DFT results

* V4GaPb (P4/mmm): SevenNet-l3i5 (machine-learned potential) unit cell volume (Z = 1) 92.89 Å³
* FeCo5Ga4 (P4/mmm): PBEsol unit cell volume 113.8 Å³, number of atoms in the cell 10, volume per atom 11.38 Å³
* Ti3Pt3PbSi2 (Imm2): rev-vdW-DF2 unit cell volume 331.3 Å³, number of formula units Z 2
* MoAl2 (I4/mmm): PBEsol unit cell volume 90.34 Å³, number of atoms in the cell 6
* LiCo2Si (Fm-3m): mBEEF unit cell volume (Z = 4) 155.0 Å³
* galena (PbS) (Fm-3m): PBEsol unit cell volume (8 atoms) 206.1 Å³
* K3P (P-3c1): r²SCAN unit cell volume (Z = 6) 838.8 Å³
* K2Tl2SeS3 (Fmm2): PET-OMAD-S (machine-learned potential) unit cell volume (32 atoms) 840.7 Å³
* Ti4AlC2 (Cmcm): r²SCAN unit cell volume (28 atoms) 369.9 Å³
* AgSbAsF12 (P1): r2SCAN+D3(BJ) unit cell volume 203.4 Å³, number of formula units Z 1
* Ag3Ga2 (P-3m1): HISS+SOC unit cell volume (Z = 1) 92.37 Å³
* corundum-type Ti2O3 (R-3c): MACE-MPA-0 (machine-learned potential) unit cell volume (hexagonal axes) 316.8 Å³, number of atoms in the cell 30
* AgHgSBr (Pmma): r2SCAN+D4 unit cell volume (Z = 4) 424.2 Å³
* KAu3S2 (P-3m1): HSE06 unit cell volume (Z = 1) 176.0 Å³
* Pa3O4N2Cl (R-3m): PBE unit cell volume (hexagonal axes) 448.5 Å³, number of formula units Z 3
* D022 VAl3 (I4/mmm): optPBE-vdW unit cell volume 118.7 Å³, number of atoms in the cell 8